According to HSE06+D3, Cl6HgPt in C2/m, #12 (+3% strain applied along the [001] axis) (remark: without LO-TO splitting) has a top optical phonon of 345 cm-1.
At the r²SCAN+rVV10 level, Ca (001) on a rock salt-type ZrN (110) substrate shows a work of separation of 2.50 J/m², a work of adhesion (at most twice the metal's surface energy) of 1.10 J/m², a contact angle of 0 degrees and a spacing of 1.80 Å.